When Ti3Co2Cu (P4/mmm) is calculated with r2SCAN meta-GGA, the shear modulus is 73.9 GPa, the Young's modulus is 191 GPa, the Poisson ratio is 0.29, the density is 6.56 g/cm³, the hydrostatic bulk modulus is 150 GPa and the universal anisotropy index is 0.24.